First-principles data

La3Mg3AuTl2 intermetallic (P-62m)
functional: r²SCAN
mean atoms-in-molecules (AIM) basin volume for La: 26.0 Å³
mean atoms-in-molecules (AIM) basin volume for Mg: 10.6 Å³
mean atoms-in-molecules (AIM) basin volume for Au: 49.2 Å³
mean atoms-in-molecules (AIM) basin volume for Tl: 44.8 Å³

half-Heusler ScNiSb (F-43m)
functional: r²SCAN
Frohlich mass (hole): 0.48 m0
electron effective mass in the Fröhlich model: 0.98 m0

ZnAl3 intermetallic (Pm-3m)
functional: r²SCAN
V/N: 15.7 Å³ per atom

Ac2HgF8 (actinium mercury fluoride) (C2/m)
functional: r²SCAN
EFG tensor eigenvalue Vzz for Ac: 10.8 ×10²¹ V/m²

zinc-blende gallium(III) arsenide, defect pair of N incorporated on the As sublattice and Mg incorporated on the Ga sublattice
functional: r²SCAN
lowest energy found relative to the nearest-neighbour configuration for defects 4.7 Å apart in charge state -1: 0.90 eV

Pr4Si3S12 (R3c)
functional: r²SCAN shifted to the HSE06 gap
ordinary refractive index at 589 nm: 2.59
refractive index at 589 nm for light polarized along c: 2.60

ZnB2Se4 (Pc)
functional: r²SCAN+rVV10
ΔHf: -0.34 eV/atom

SrCuSb (strontium copper antimonide) (P63/mmc)
functional: HSE06
calculated bandgap energy: 0.40 eV

BaScAu intermetallic (P4/nmm), Zr incorporated on the Sc sublattice, 1/8 substitution
functional: HSE06
electronic DOS in a window of about ±0.4 eV centered on the Fermi energy: 1.056 states/eV per atom

C15H12N2O4S (P-1)
functional: r²SCAN+rVV10 shifted to the HSE06 gap
calculated absorption edge offset above Eg: 0.02 eV
direct absorption edge (α = 10 μm⁻¹): 2.41 eV
α_direct at λ = 589 nm: 0.00 per μm
ideal solar cell efficiency for a 0.5 μm thick absorber with direct absorption only: 12.7 %

amorphous Al67Hf33 oxide
functional: r²SCAN+rVV10
remark: a learned potential made the glass
average Born dynamical charge of aluminum: 2.87 e
average Born dynamical charge of hafnium: 4.62 e
average Born dynamical charge of oxygen: -2.08 e

MgCd2Te3 (magnesium cadmium telluride) (Cc), Cd interstitial
functional: HSE06
remark: further charges may be stable
(+2/+1) thermodynamic transition level above the valence band edge: 1.65 eV
(+2/+1) thermodynamic transition level below the conduction band edge: 0.50 eV
(+1/0) thermodynamic transition level above the valence band edge: 1.82 eV
(+1/0) thermodynamic transition level below the conduction band edge: 0.33 eV

AgZn2BO4 (I-42m)
functional: r²SCAN shifted to the HSE06 gap
calculated absorption edge offset above Eg: 1.01 eV
direct absorption edge (α = 10 μm⁻¹): 4.32 eV
α_direct at λ = 589 nm: 0.00 per μm
ideal solar cell efficiency for a 0.5 μm thick absorber with direct absorption only: 1.9 %

skutterudite cobalt triarsenide (Im-3), electrons as charge carriers
functional: r²SCAN with spin–orbit coupling
remark: The undoped crystal's own electrons and holes change the coefficient by 10 μV/K or more up to 10¹⁹ per cm³ at 300 K, up to 10²⁰ at 600 K and up to 10²⁰ at 900 K, and the second set's often at heavier doping and lower temperature too. Those values, of which some even have their sign reversed, hang on the gap, and on giving electrons and holes the same relaxation time. r2SCAN usually makes a gap too narrow. HSE06 gives these bands a gap of 0.58 eV
thermopower at room temperature for a doping level of 1e+18 cm⁻³: -208 uV/K
thermopower at room temperature for a doping level of 1e+19 cm⁻³: -476 uV/K
thermopower at room temperature for a doping level of 1e+20 cm⁻³: -291 uV/K
thermopower at room temperature for a doping level of 1e+21 cm⁻³: -101 uV/K

RbNdO2 (rubidium neodymium oxide) (R-3m)
functional: HSE06
high-frequency dielectric constant ε∞: 3.41
optical index n: 1.85
birefringence Δn: 0.127
normal-incidence reflectivity from ε∞: 0.088
clamped-ion polarisability: 8.03 Å³ per formula unit

La4CuIn (C2/c)
functional: r²SCAN
imaginary dielectric function ε2 (interband only) at 3 eV: 7.4
imaginary dielectric function ε2 (interband only) at 5 eV: 5.1